Simulation summary

With MACE-MPA-0 (machine-learned potential), we obtain for Mo₄Cr₃AlNb₈ in Pm3̄m a lowest optical phonon at the zone centre (negative if imaginary) of 119.4 cm⁻¹.
Calculations on Ba2Rh2Zn in R-3m with r2SCAN meta-GGA yield a lowest optical phonon at the zone centre (negative if imaginary) of 26.96 cm⁻¹.
Calculations on GaSc₂YN₄ in Pmm2 with r2SCAN meta-GGA yield a lowest optical phonon at the zone centre (negative if imaginary) of 117.7 cm⁻¹.
Calculations on Ba₂Sb₂Se₅ in P2₁/c with DFT (PBEsol) yield a lowest optical phonon at the zone centre (negative if imaginary) of -35.64 cm⁻¹.
With r2SCAN meta-GGA, we obtain for La2CoGe in R3m (on the lattice of La2CoSi) a lowest optical phonon at the zone centre (negative if imaginary) of 46.36 cm⁻¹.
Calculations on AlSc₂InSb₄ in R3m with SevenNet-0 (machine-learned potential) yield a lowest optical phonon at the zone centre (negative if imaginary) of 24.00 cm⁻¹.
With PET-MAD-S 1.6 (machine-learned potential), we obtain for SrRa₃Te₄ in Cmmm a lowest optical phonon at the zone centre (negative if imaginary) of 31.70 cm⁻¹.
Calculations on Al₂GaP₂As in I4̄m2 with r2SCAN meta-GGA yield a lowest optical phonon at the zone centre (negative if imaginary) of 97.57 cm⁻¹, a mean lattice thermal conductivity at 300 K of 47.99 W/(m K), a lattice thermal conductivity across the c axis at 300 K of 54.62 W/(m K) and a mean lattice thermal conductivity at 300 K with a single isotope of each element of 49.31 W/(m K).
With r2SCAN meta-GGA, we obtain for MgLaCu2 in Fm-3m a lowest optical phonon at the zone centre (negative if imaginary) of 49.67 cm⁻¹.
Calculations on CoTi₅ in P4/mmm with PET-OMat-S (machine-learned potential) yield a lowest optical phonon at the zone centre (negative if imaginary) of 93.42 cm⁻¹.
Calculations on MnCo2Ge in Fm-3m (+0.8% uniaxial strain along [111]) with MACE-MPA-0 (machine-learned potential) yield a lowest optical phonon at the zone centre (negative if imaginary) of 200.9 cm⁻¹.
Calculations on Pd2PtAg in P4/mmm with r2SCAN meta-GGA yield a lowest optical phonon at the zone centre (negative if imaginary) of 81.17 cm⁻¹.
With DFT (PBEsol), we obtain for AlV₄C₂P in P6̄m2 a lowest optical phonon at the zone centre (negative if imaginary) of 140.1 cm⁻¹, a resistivity from phonons at 300 K (in the basal plane) of 11.73 μΩ cm, a resistivity from phonons at 300 K (along c) of 48.44 μΩ cm, an electron-phonon coupling constant λ of 0.151 and an electrons' mean free path at 300 K of 12.60 nm.
With Stillinger-Weber (force field), we obtain for Hg₃ZnTe₄ in R3m a lowest optical phonon at the zone centre (negative if imaginary) of 25.82 cm⁻¹.
With PET-MAD-S 1.6 (machine-learned potential), we obtain for Sc4Al2CN in P-3m1 a lowest optical phonon at the zone centre (negative if imaginary) of 68.94 cm⁻¹.
Calculations on Ga5PAs3Sb in R3m (+2.25% uniaxial strain along [11-20]) with DFT (PBEsol) yield a lowest optical phonon at the zone centre (negative if imaginary) of 37.41 cm⁻¹.
Calculations on Zn₂FePd₃ in P4/mmm (in the Pd₃FeCu₂ lattice) with DFT (PBEsol) yield a lowest optical phonon at the zone centre (negative if imaginary) of 108.1 cm⁻¹.
With r2SCAN meta-GGA, we obtain for C15 TaV2 in Fd-3m (+1.6% biaxial strain in the (111) plane, other dimensions held) a lowest optical phonon at the zone centre (negative if imaginary) of 122.9 cm⁻¹.
Calculations on L12 Fe3Pt in Pm-3m (-1.2% biaxial strain in the (110) plane) with MEAM (force field) yield a lowest optical phonon at the zone centre (negative if imaginary) of 143.5 cm⁻¹.
With DFT (PBEsol), we obtain for SrAgAsO4 in Cmcm (on the lattice of CaAgAsO4) a lowest optical phonon at the zone centre (negative if imaginary) of -70.33 cm⁻¹.
With r2SCAN meta-GGA, we obtain for LaMg4Ge3 in P4/mmm a lowest optical phonon at the zone centre (negative if imaginary) of 74.15 cm⁻¹.
Calculations on NbMo₂Si₂ in P4/mbm with SevenNet-l3i5 (machine-learned potential) yield a lowest optical phonon at the zone centre (negative if imaginary) of 52.13 cm⁻¹.
With DFT (PBEsol), we obtain for wurtzite GaAs (biaxially strained by +3% in the (112̄0) plane) a lowest optical phonon at the zone centre (negative if imaginary) of 57.09 cm⁻¹.
Calculations on InTlSeBr₆ in I4̄ with DFT (PBEsol) yield a lowest optical phonon at the zone centre (negative if imaginary) of 19.77 cm⁻¹, a mean electronic relative permittivity of 6.819 and a long-wavelength refractive index (mean over directions) of 2.611.
With MACE-MPA-0 (machine-learned potential), we obtain for Li₄AgNBr₂ in R3̄m (in the NaLi₄NBr₂ lattice) a lowest optical phonon at the zone centre (negative if imaginary) of 36.28 cm⁻¹.
Calculations on SrCaAuCu in Amm2 with PET-OMAD-S (machine-learned potential) yield a lowest optical phonon at the zone centre (negative if imaginary) of 89.38 cm⁻¹.
With r2SCAN meta-GGA, we obtain for AlHgAgTe₃ in Cm a lowest optical phonon at the zone centre (negative if imaginary) of 21.99 cm⁻¹.
With r2SCAN meta-GGA, we obtain for GaCo₄Y in F4̄3m (uniaxially strained by -2% along [001]) a lowest optical phonon at the zone centre (negative if imaginary) of 103.9 cm⁻¹.
Calculations on Co₂Si in Fm3̄m (in the Ir₂Si lattice) with DFT (PBEsol) yield a lowest optical phonon at the zone centre (negative if imaginary) of 143.9 cm⁻¹.
Calculations on Ag₂Ni₃Mg in P3̄m1 (in the MgPd₃Ag₂ lattice) with PET-OMat-S (machine-learned potential) yield a lowest optical phonon at the zone centre (negative if imaginary) of 57.15 cm⁻¹.
Calculations on WTa₂SiC₄ in P3m1 (+1.6% (0001) biaxial strain, out-of-plane dimension fixed) with DFT (PBEsol) yield a lowest optical phonon at the zone centre (negative if imaginary) of 56.54 cm⁻¹.
Calculations on CdB₂GeO₆ in R3̄ with PET-OMat-S (machine-learned potential) yield a lowest optical phonon at the zone centre (negative if imaginary) of 127.1 cm⁻¹, a mean lattice thermal conductivity at 300 K of 7.248 W/(m K), a lattice thermal conductivity across the c axis at 300 K of 8.113 W/(m K), a lattice thermal conductivity along the c axis at 300 K of 5.517 W/(m K) and a mean lattice thermal conductivity at 300 K with a single isotope of each element of 7.508 W/(m K).